r²SCAN+U predicts that PtWO4 (space group Cmmm) has a unit-cell volume (Z = 2) of 176.8 Å³ and a volume per atom of 14.73 Å³.
PET-OMat-S (machine-learned potential) predicts that AgCu2Al5 (space group Cm, no. 8) has a unit-cell volume of 242.0 Å³, a number of formula units Z of 2 and a volume per atom of 15.13 Å³.
HSE gives Mg2RuCu (space group P4/mmm, no. 123) a unit-cell volume (Z = 1) of 59.68 Å³.
r²SCAN gives Rh12GaB6 (space group Im-3, no. 204) a unit-cell volume (38 atoms) of 435.5 Å³.
GFN1-xTB (tight binding) gives titanium carbide (space group P6_3/mmc, no. 194) a unit-cell volume of 41.73 Å³ and a number of formula units Z of 2.
LDA gives B2AsSb (space group R3m) a unit-cell volume (hexagonal axes, 24 atoms) of 372.4 Å³.
TM predicts that Sr4GeSI2 (space group P2/m, no. 10) has a unit-cell volume of 276.6 Å³ and a number of atoms in the cell of 8.
HSE gives LaAuIn5 (space group P4/mmm) a unit-cell volume (Z = 1) of 179.3 Å³.
LDA predicts that antimony(III) telluride (space group R-3m, no. 166) has a unit-cell volume (hexagonal axes, Z = 3) of 464.5 Å³.
r²SCAN+U+rVV10 gives MnPoBr6 (space group R3, no. 146) a unit-cell volume (hexagonal axes) of 761.5 Å³ and a number of atoms in the cell of 24.
r²SCAN predicts that NaHSO4·H2O (space group Cc) has a unit-cell volume of 426.0 Å³ and a number of atoms in the cell of 40.
r²SCAN gives TlInS (space group Cmcm) a unit-cell volume (Z = 4) of 341.9 Å³.
r²SCAN gives Mg2Ti2WN5 (space group P6_3/mmc, no. 194) a unit-cell volume of 193.0 Å³ and a number of atoms in the cell of 20.
PET-OMat-S (machine-learned potential) gives MoMnAs (space group F-43m, no. 216) a unit-cell volume of 180.6 Å³ and a number of formula units Z of 4.
GGA-PBEsol gives CdCu3O4 (space group R-3m, no. 166) a unit-cell volume (hexagonal axes) of 240.9 Å³ and a number of atoms in the cell of 24.
r²SCAN gives SnGe4C5 (space group F222, no. 22) a unit-cell volume of 508.6 Å³ and a number of formula units Z of 4.
GGA-PBE predicts that Y2InSn5 (space group I4/mmm, no. 139) has a unit-cell volume of 418.5 Å³, a number of formula units Z of 2 and a volume per atom of 26.15 Å³.
r²SCAN gives Rb2SiTe2S (space group C2/m, no. 12) a unit-cell volume (Z = 4) of 898.3 Å³.
r²SCAN+U gives ZnNiFeScO5 (space group P3m1, no. 156) a unit-cell volume (Z = 1) of 99.45 Å³.
MACE-MPA-0+D3(BJ) (machine-learned potential) predicts that Al2InGaTeSe3 (space group Cm, no. 8) has a unit-cell volume of 434.3 Å³, a number of formula units Z of 2 and a volume per atom of 27.15 Å³.
r²SCAN+rVV10 gives In6SnBi2 (space group Amm2) a unit-cell volume (Z = 2) of 521.3 Å³.
MACE-MPA-0 (machine-learned potential) predicts that WCo4Rh4 (space group Cm) has a unit-cell volume (Z = 2) of 234.9 Å³.
r²SCAN predicts that Ba2Ti3TaAs4O2 (space group Pmmm, no. 47) has a unit-cell volume (12 atoms) of 245.3 Å³.
r²SCAN predicts that RbGaPo2 (space group I4/mcm, no. 140) has a unit-cell volume of 597.4 Å³, a number of atoms in the cell of 16 and a volume per atom of 37.34 Å³.